{"formula": "Cd2 Ge1 P4 Sn1", "sg": "I-4", "case": "H_i, in the growth limit that most favours this defect", "xc": "r2SCAN with HSE06 band edges", "remark": "further charges may be stable", "formation energy with Fermi level at valence band top (charge +1) [eV]": 0.55, "formation energy with Fermi level at valence band top (charge -1) [eV]": 3.17}
{"formula": "1:2 ordered perovskite Ba3MgTa2O9", "case": "Ti_Ta, in the growth limit that most favours this defect", "xc": "r2SCAN with HSE06 band edges", "formation energy with Fermi level at valence band top (charge +1) [eV]": 0.31, "formation energy with Fermi level at valence band top (charge 0) [eV]": 0.95, "formation energy with Fermi level at valence band top (charge -1) [eV]": 1.92}
{"formula": "Ba2HfSe2S2", "sg": "I4/mmm", "case": "N on Se's site, in the growth that favours it most", "xc": "r2SCAN+rVV10 with HSE06 band edges", "remark": "further charges may be stable", "formation energy with Fermi level at valence band top (charge 0) [eV]": 3.61, "formation energy with Fermi level at valence band top (charge -1) [eV]": 4.17}
{"formula": "Ag2GeS3", "sg": "Cmc21", "case": "Ge on S's site, site 4a at 0 0.36 0.83, in the growth that favours it most", "xc": "r2SCAN with HSE06 band edges", "formation energy with Fermi level at valence band top (charge +2) [eV]": 1.59, "formation energy with Fermi level at valence band top (charge +1) [eV]": 1.22, "formation energy with Fermi level at valence band top (charge 0) [eV]": 1.14, "formation energy with Fermi level at valence band top (charge -1) [eV]": 2.33, "formation energy with Fermi level at valence band top (charge -2) [eV]": 4.15}
{"formula": "ZnSn2O5", "sg": "Cmcm", "case": "Li on Zn's site, in the growth that favours it most", "xc": "r2SCAN with HSE06 band edges", "formation energy with Fermi level at valence band top (charge +1) [eV]": 0.71, "formation energy with Fermi level at valence band top (charge 0) [eV]": 1.51, "formation energy with Fermi level at valence band top (charge -1) [eV]": 2.39}
{"formula": "Ge1 S7 Sb4", "sg": "P2_1/m", "case": "V_S, at (0.54, 0.25, 0.32), Wyckoff 2e, for the growth condition that minimizes the defect's E_f", "xc": "r2SCAN+rVV10 with HSE06 band edges", "remark": "further charges may be stable", "formation energy with Fermi level at valence band top (charge +2) [eV]": -0.60, "formation energy with Fermi level at valence band top (charge +1) [eV]": 0.35, "formation energy with Fermi level at valence band top (charge 0) [eV]": 1.25, "formation energy with Fermi level at valence band top (charge -1) [eV]": 2.33, "formation energy with Fermi level at valence band top (charge -2) [eV]": 3.17}
{"formula": "O8 Rh1 Sr4 Ta1", "sg": "Cmmm", "case": "F_O, 4i site at (0, 0.16, 0), under the growth conditions most favorable for the defect", "xc": "r2SCAN with HSE06 band edges", "formation energy with Fermi level at valence band top (charge +1) [eV]": -0.53, "formation energy with Fermi level at valence band top (charge 0) [eV]": 1.78, "formation energy with Fermi level at valence band top (charge -1) [eV]": 4.20}
{"formula": "Nb1 S4", "sg": "C2/c", "case": "V_Nb, in the growth limit that most favours this defect", "xc": "r2SCAN+rVV10 with HSE06 band edges", "remark": "further charges may be stable; From another starting structure this defect rearranged the whole cell, so a lower form exists, its energies are upper limits, and its levels may be wrong", "formation energy with Fermi level at valence band top (charge +1) [eV]": 1.29, "formation energy with Fermi level at valence band top (charge 0) [eV]": 1.24, "formation energy with Fermi level at valence band top (charge -1) [eV]": 2.00, "formation energy with Fermi level at valence band top (charge -2) [eV]": 3.36, "formation energy with Fermi level at valence band top (charge -3) [eV]": 5.22}
{"formula": "O4 V1 Y1", "sg": "Cmcm", "case": "Co_Y, in the growth limit that most favours this defect", "xc": "r2SCAN with HSE06 band edges", "formation energy with Fermi level at valence band top (charge 0) [eV]": 1.22, "formation energy with Fermi level at valence band top (charge -1) [eV]": 3.59, "formation energy with Fermi level at valence band top (charge -2) [eV]": 8.19}
{"formula": "Al3 Ga1 O6", "sg": "R-3", "case": "Al_i, in the growth limit that most favours this defect", "xc": "r2SCAN with HSE06 band edges", "remark": "further charges may be stable", "formation energy with Fermi level at valence band top (charge +3) [eV]": -6.60, "formation energy with Fermi level at valence band top (charge +1) [eV]": 4.10}
{"formula": "Ca5 N6 Si2", "sg": "C2/m", "case": "H_i, in the growth limit that most favours this defect", "xc": "r2SCAN with HSE06 band edges", "formation energy with Fermi level at valence band top (charge +1) [eV]": -0.71, "formation energy with Fermi level at valence band top (charge -1) [eV]": 3.28}
{"formula": "Er2HfS5", "sg": "Pnma", "case": "Zr on Er's site, in the growth that favours it most", "xc": "r2SCAN with HSE06 band edges", "remark": "further charges may be stable", "formation energy with Fermi level at valence band top (charge +1) [eV]": -1.02, "formation energy with Fermi level at valence band top (charge 0) [eV]": 0.59, "formation energy with Fermi level at valence band top (charge -1) [eV]": 3.02}
{"formula": "Mg3Se2Te", "sg": "Cc", "case": "Sm-on-Mg substitution, site 4a at 0.03 0.24 0.5, in the growth that favours it most", "xc": "r2SCAN+rVV10 with HSE06 band edges", "remark": "further charges may be stable", "formation energy with Fermi level at valence band top (charge +1) [eV]": -1.00, "formation energy with Fermi level at valence band top (charge 0) [eV]": 1.65, "formation energy with Fermi level at valence band top (charge -1) [eV]": 5.53}
{"formula": "Bi1 I1 O4", "sg": "Pca2_1", "case": "Pb_Bi, chemical potentials set by the host's decomposition products", "xc": "r2SCAN+rVV10 with HSE06 band edges", "remark": "further charges may be stable", "formation energy with Fermi level at valence band top (charge 0) [eV]": 1.02, "formation energy with Fermi level at valence band top (charge -1) [eV]": 2.10}
{"formula": "chalcopyrite CuInTe2", "case": "V_Te, in the growth limit that most favours this defect", "xc": "r2SCAN+rVV10 with HSE06 band edges", "formation energy with Fermi level at valence band top (charge +2) [eV]": 2.26, "formation energy with Fermi level at valence band top (charge 0) [eV]": 1.79, "formation energy with Fermi level at valence band top (charge -1) [eV]": 2.60, "formation energy with Fermi level at valence band top (charge -2) [eV]": 3.53}
{"formula": "Mg2 S3 Sr1", "sg": "P-3m1", "case": "V_Sr, in the growth limit that most favours this defect", "xc": "r2SCAN with HSE06 band edges", "remark": "further charges may be stable", "formation energy with Fermi level at valence band top (charge +4) [eV]": 0.02, "formation energy with Fermi level at valence band top (charge +2) [eV]": -0.23, "formation energy with Fermi level at valence band top (charge +1) [eV]": 0.98, "formation energy with Fermi level at valence band top (charge 0) [eV]": 1.33, "formation energy with Fermi level at valence band top (charge -2) [eV]": 2.88}
{"formula": "alpha-Ga2O3", "case": "O_i, in the growth limit that most favours this defect", "xc": "r2SCAN with HSE06 band edges", "formation energy with Fermi level at valence band top (charge +2) [eV]": 2.16, "formation energy with Fermi level at valence band top (charge +1) [eV]": 2.91, "formation energy with Fermi level at valence band top (charge 0) [eV]": 4.28, "formation energy with Fermi level at valence band top (charge -2) [eV]": 11.22}
{"formula": "Li2 Se3 Sn1", "sg": "Cc", "case": "Al_Sn, in the growth limit that most favours this defect", "xc": "r2SCAN+rVV10 with HSE06 band edges", "formation energy with Fermi level at valence band top (charge +1) [eV]": 0.75, "formation energy with Fermi level at valence band top (charge 0) [eV]": 0.87, "formation energy with Fermi level at valence band top (charge -1) [eV]": 1.68}
{"formula": "bixbyite In2O3", "sg": "Ia-3", "case": "interstitial N, in the growth that favours it most", "xc": "r2SCAN with HSE06 band edges", "remark": "further charges may be stable", "formation energy with Fermi level at valence band top (charge +1) [eV]": 3.39, "formation energy with Fermi level at valence band top (charge 0) [eV]": 5.58, "formation energy with Fermi level at valence band top (charge -1) [eV]": 8.57}
{"formula": "Ba2 O5 Y2", "sg": "C2/m", "case": "Ho_Y, in the growth limit that most favours this defect", "xc": "r2SCAN with HSE06 band edges", "formation energy with Fermi level at valence band top (charge 0) [eV]": 0.13}
{"formula": "β-V2O5", "sg": "P2_1/m", "case": "interstitial vanadium, chemical potentials set by the host's decomposition products", "xc": "r2SCAN+rVV10 with HSE06 band edges", "formation energy with Fermi level at valence band top (charge +5) [eV]": -9.15, "formation energy with Fermi level at valence band top (charge +4) [eV]": -7.13, "formation energy with Fermi level at valence band top (charge +2) [eV]": -2.62}
{"formula": "Bi4In2S9", "sg": "P-3c1", "case": "Sn on In's site, in the growth that favours it most", "xc": "r2SCAN+rVV10 with HSE06 band edges", "formation energy with Fermi level at valence band top (charge +1) [eV]": -0.54, "formation energy with Fermi level at valence band top (charge -1) [eV]": 1.15}
{"formula": "WO2Cl2", "sg": "Pmc21", "case": "interstitial H, in the growth that favours it most", "xc": "r2SCAN+rVV10 with HSE06 band edges", "remark": "further charges may be stable", "formation energy with Fermi level at valence band top (charge +1) [eV]": -1.74, "formation energy with Fermi level at valence band top (charge 0) [eV]": 0.47}
{"formula": "MgMoO4·H2O", "sg": "P-1", "case": "Mo on Mg's site, in the growth that favours it most", "xc": "r2SCAN with HSE06 band edges", "formation energy with Fermi level at valence band top (charge +3) [eV]": -5.77, "formation energy with Fermi level at valence band top (charge +2) [eV]": -4.21, "formation energy with Fermi level at valence band top (charge +1) [eV]": -1.68, "formation energy with Fermi level at valence band top (charge 0) [eV]": 2.92, "formation energy with Fermi level at valence band top (charge -1) [eV]": 8.17, "formation energy with Fermi level at valence band top (charge -2) [eV]": 14.15}
{"formula": "triclinic silver dimolybdate", "case": "erbium substituting for silver, 2i site at (0.23, 0.73, 0.54), in equilibrium with the host's decomposition products", "xc": "r2SCAN with HSE06 band edges", "remark": "further charges may be stable", "formation energy with Fermi level at valence band top (charge +2) [eV]": -1.80, "formation energy with Fermi level at valence band top (charge +1) [eV]": 0.35}
{"formula": "As4 Ga2 Mg1 Sn1", "sg": "I-42m", "case": "Li_Mg, in the growth limit that most favours this defect", "xc": "r2SCAN+rVV10 with HSE06 band edges", "formation energy with Fermi level at valence band top (charge 0) [eV]": 0.97, "formation energy with Fermi level at valence band top (charge -1) [eV]": 1.00}
{"formula": "YAG (Y3Al5O12)", "sg": "Ia-3d", "case": "Cr_Y, in the growth limit that most favours this defect", "xc": "r2SCAN with HSE06 band edges", "remark": "further charges may be stable", "formation energy with Fermi level at valence band top (charge +3) [eV]": 0.50, "formation energy with Fermi level at valence band top (charge +2) [eV]": -0.34, "formation energy with Fermi level at valence band top (charge +1) [eV]": 0.09, "formation energy with Fermi level at valence band top (charge 0) [eV]": 1.77, "formation energy with Fermi level at valence band top (charge -1) [eV]": 6.02, "formation energy with Fermi level at valence band top (charge -2) [eV]": 12.38}
{"formula": "Sr6Sc2Al4O15", "sg": "C2", "case": "Sc on Al's site, site 4c at 0.19 0.04 0.76, in the growth that favours it most", "xc": "r2SCAN with HSE06 band edges", "remark": "further charges may be stable", "formation energy with Fermi level at valence band top (charge -1) [eV]": 6.33, "formation energy with Fermi level at valence band top (charge -2) [eV]": 11.44}
{"formula": "antiperovskite Mg3BiN", "case": "Co_Mg, in the growth limit that most favours this defect", "xc": "r2SCAN with HSE06 band edges", "formation energy with Fermi level at valence band top (charge +2) [eV]": 1.93, "formation energy with Fermi level at valence band top (charge +1) [eV]": 1.54, "formation energy with Fermi level at valence band top (charge 0) [eV]": 1.57, "formation energy with Fermi level at valence band top (charge -1) [eV]": 2.42}
{"formula": "Ga2 Ge1 Mg1 N4", "sg": "I-42m", "case": "Zn_Ga, in the growth limit that most favours this defect", "xc": "r2SCAN with HSE06 band edges", "remark": "further charges may be stable", "formation energy with Fermi level at valence band top (charge 0) [eV]": 2.52, "formation energy with Fermi level at valence band top (charge -1) [eV]": 3.27}
{"formula": "Cs2 Te3", "sg": "Cmc2_1", "case": "V_Cs, Wyckoff position 4a at (0, 0.08, 0), chemical potentials most favourable to the defect", "xc": "r2SCAN+rVV10 with HSE06 band edges", "formation energy with Fermi level at valence band top (charge +2) [eV]": 1.14, "formation energy with Fermi level at valence band top (charge +1) [eV]": 0.94, "formation energy with Fermi level at valence band top (charge 0) [eV]": 1.16, "formation energy with Fermi level at valence band top (charge -1) [eV]": 1.57}
{"formula": "Al3 In1 Sb4", "sg": "P-43m", "case": "Al_In, in the growth limit that most favours this defect", "xc": "r2SCAN+rVV10 with HSE06 band edges", "formation energy with Fermi level at valence band top (charge 0) [eV]": -0.04}